Ir19Al17Si25 (I-4m2) by r2SCAN -> density 8.68 g/cm³, cohesive energy 5.78 eV/atom, states at Fermi level 0.30 per eV per atom
Zr6Sb2N (C2/m) by r2SCAN -> interband ε2 (0.5 eV) 51, interband ε2 (0.75 eV) 32, interband ε2 (1 eV) 27, interband ε2 (1.25 eV) 26, interband ε2 (1.5 eV) 27, interband ε2 (2 eV) 22
TiPN3 (C2/c) by r2SCAN -> electron mass (at 28° from [101]) 1.1 m_e, electron mass (at 7° from [10−1]) 1.2 m_e, electron mass (along b) 1.4 m_e
BaAgScTe3 (barium silver scandium telluride) (Cmcm) by r2SCAN+rVV10 -> mean Bader charge (Ag) 0.00 e, mean Bader charge (Ba) 1.40 e, mean Bader charge (Sc) 1.72 e, mean Bader charge (Te) -1.04 e
C26H32F2S2 (P-1) by r2SCAN+rVV10 -> calculated least direct gap slope with log volume 2.20 eV, hydrostatic bulk modulus 10.8 GPa
Ti-Ni-Sn compound TiNi9Sn2 (P4/mmm) by r2SCAN -> shear modulus 89.7 GPa, Young's modulus 233 GPa, Poisson ratio 0.30, density 9.27 g/cm³, hydrostatic bulk modulus 195 GPa, universal anisotropy index 0.59
Fe5Co6Ga (Cmmm), +1.5% shear strain between [001] and [010] by WC -> net moment 1.91 μB per atom
pseudolyonsite (Cu3V2O8) by r2SCAN -> rms displacement along one axis at 298 K (Cu) 0.087 Å, rms displacement along one axis at 298 K (V) 0.073 Å, rms displacement along one axis at 298 K (O) 0.095 Å
InCl (indium chloride) (Cmcm), free holes by r2SCAN + spin-orbit coupling -> Seebeck coefficient at 300 K (doping 1e+18 per cm³) 460 μV/K, Seebeck coefficient at 300 K (doping 1e+19 per cm³) 267 μV/K, Seebeck coefficient at 300 K (doping 1e+20 per cm³) 102 μV/K, Seebeck coefficient at 300 K (doping 1e+21 per cm³) 13 μV/K
Pd2Cu5Si (Pbam) by r2SCAN -> resistivity times mean free path along worst axis 15.6 ×10⁻¹⁶ Ω m²
TiCoGe2Si2 (R3m) by PBEsol -> lowest optical phonon at the zone centre (negative if imaginary) 145.1 cm⁻¹, resistivity from phonons at 300 K (in the basal plane) 27.81 μΩ cm, resistivity from phonons at 300 K (along c) 21.84 μΩ cm, electron-phonon coupling constant λ 0.309, electrons' mean free path at 300 K 7.270 nm
cubic scandium antimonide (100) grown on tetragonal tin dioxide (110) by r2SCAN+rVV10 (remark: this method failed a lab check: work of separation) -> work of separation 1.20 J/m²
La2RhAu (R-3m) by r2SCAN -> states at the Fermi level per eV per atom of its element (La 5d) 0.57, states at the Fermi level per eV per atom of its element (La 4f) 0.064, states at the Fermi level per eV per atom of its element (Rh 4d) 0.075, states at the Fermi level per eV per atom of its element (Au 5d) 0.031
La-Co-Au compound La12Co6Au (Im-3) by r2SCAN + spin-orbit coupling -> orbital moments (spins along c, Co) 0.039 μB, orbital moments (spins along a, Co) 0.040 μB
Rb3Mg2NpSe6 (rubidium magnesium neptunium selenide) (C2/m) by r2SCAN+rVV10 -> electrons per atom (filled shells, Rb 4p) 6.0, band centre from the valence band top (filled shells, Rb 4p) -10.64 eV, electrons per atom (filled shells, Np 6d) 2.5, electrons per atom (filled shells, Np 5f) 3.9, band centre from the valence band top (filled shells, Np 5f) -0.80 eV, electrons per atom (filled shells, Se 4p) 4.9
Cs2NaCdF6 (cesium sodium cadmium fluoride) (Fm-3m), biaxially strained by +1.2% in the (001) plane by PBEsol -> lowest optical phonon at the zone centre (negative if imaginary) 64.40 cm⁻¹